First-principles data

formula	symmetry	case	method	remark	result
orthorhombic La5As4Te	Immm, no. 71	-	r2SCAN+rVV10	-	resistivity times mean free path along worst axis 52.4 ×10⁻¹⁶ Ω m²
CsNpS2	P63/mmc	-	r2SCAN+rVV10 shifted to the HSE06 gap	-	calculated onset above band gap 0.04 eV; onset of direct absorption at 10 per μm 1.77 eV; direct absorption at 589 nm 23 per μm; efficiency of an ideal solar cell 0.5 μm thick by direct absorption 31.5 %
dirhodium trioxide(II)	-	-	r2SCAN shifted to the HSE06 gap	-	calculated onset above band gap 0.05 eV; onset of direct absorption at 10 per μm 2.98 eV; direct absorption at 589 nm 0.00 per μm; efficiency of an ideal solar cell 0.5 μm thick by direct absorption 10.3 %
C12H12CaN2O8	P21/c	-	r2SCAN+rVV10 shifted to the HSE06 gap	-	refractive index at long wavelengths 1.78; electronic permittivity 3.17; refractive index at 589 nm 1.84; birefringence at long wavelengths 0.469; birefringence at 589 nm 0.553; Abbe number 16
Li4SeO5	C2/c	Cu on Li's site, site 8f at 0.11 0.17 0.44, in the growth that favours it most	r2SCAN with HSE06 band edges	-	formation energy with Fermi level at valence band top (charge +1) -0.60 eV; formation energy with Fermi level at valence band top (charge 0) 1.91 eV; formation energy with Fermi level at valence band top (charge -1) 6.21 eV; formation energy with Fermi level at valence band top (charge -2) 10.36 eV
monoclinic cadmium niobate	C2/m, no. 12	-	SCAN	doubtful: it includes the strain energy of another functional's geometry	formation energy -2.38 eV per atom
triclinic C2H14F4O5TeZr	P-1, no. 2	-	DD-RSH-CAM	-	calculated smallest direct gap 7.806 eV
orthorhombic CaCuScTe2S	Cmcm, no. 63	-	r²SCAN	-	field gradient Vzz (Ca) -0.26 ×10²¹ V/m²; field gradient's asymmetry (Ca) 0.03; quadrupole coupling size (Ca) 0.258 MHz; highest NQR line (Ca) 0.055 MHz; field gradient Vzz (Cu) -1.32 ×10²¹ V/m²; field gradient's asymmetry (Cu) 0.27
tetragonal LaTl2Sn	P4/mmm, no. 123	-	r²SCAN	-	interband ε2 (3 eV) 9.8; interband ε2 (5 eV) 5.9
trigonal BaInIO6	P312, no. 149	temp. 300 K	r²SCAN	-	frequency below which heat is carried (50%) 55 cm-1; frequency below which heat is carried (90%) 143 cm-1
tetragonal DyPS4	I4_1/acd, no. 142	Cl atom occupying a S lattice site (Cl_S), Wyckoff site 32g, x = 0.09, y = 0.11, z = 0.0, growth conditions minimizing the defect's E_form	r2SCAN with HSE06 band edges	further charges may be stable	formation energy with Fermi level in mid gap 1.16 eV
tetragonal MnFeIr4Ga2	P4/mmm, no. 123	-	r²SCAN	-	interband ε2 (3 eV) 21; interband ε2 (5 eV) 9.6